When MnGe2SSe2 (Imm2) is calculated with MACE-MPA-0 (machine-learned potential), the unit cell volume (Z = 2) is 250.2 Å³.

When MgV$_2$O$_6$ (C2) is calculated with r²SCAN+rVV10, the unit cell volume is 281.3 Å³ and the number of atoms in the cell is 18.

When KAgZrSe3 (Cmcm) is calculated with r²SCAN+rVV10, the unit cell volume (Z = 4) is 599.0 Å³.

We ran r²SCAN on Li6MgO4 (Fd-3m) and found that its unit cell volume is 806.1 Å³ and its number of atoms in the cell is 88.

We ran PBE on NiPt (P$\bar{6}$m2) and found that its unit cell volume (2 atoms) is 27.22 Å³.

When MgCd$_8$ (I4/mmm) is calculated with LDA, the unit cell volume (Z = 2) is 356.7 Å³ and the volume per atom is 19.82 Å³.

We ran r²SCAN on MgReN$_2$ (P6$_3$/mmc) and found that its unit cell volume (8 atoms) is 78.14 Å³ and its volume per atom is 9.768 Å³.

When Na2Pt(OH)6 (P-3) is calculated with r²SCAN+rVV10, the unit cell volume is 130.5 Å³ and the number of formula units Z is 1.

When CS$_{14}$ (R$\bar{3}$m) is calculated with SevenNet-0+D3(BJ) (machine-learned potential), the unit cell volume (hexagonal axes) is 1137 Å³ and the number of formula units Z is 3.

We ran r²SCAN on L12 ScAl3 (Pm-3m) and found that its unit cell volume (Z = 1) is 68.24 Å³.

When MgRhGa (P$\bar{6}$2m) is calculated with PET-MAD-S 1.6 (machine-learned potential), the unit cell volume (Z = 3) is 145.0 Å³ and the volume per atom is 16.11 Å³.

When InGaNAs (P3m1) is calculated with r²SCAN, the unit cell volume (4 atoms) is 75.94 Å³ and the volume per atom is 18.98 Å³.